Calculated properties

Compound & Space group & Case & Method & Result \\
\hline
K3InNp2O9 & P-3m1 & - & DFT-r2SCAN & nearest-neighbour bond length d(Np–O) 2.01 Å; nearest-neighbour bond length d(In–O) 2.17 Å; nearest-neighbour bond length d(K–O) 2.94 Å \\
epsilon-AuSn2 & - & (010)-oriented surface, Sn termination above Au & DFT-r2SCAN & electron work function 4.3 eV \\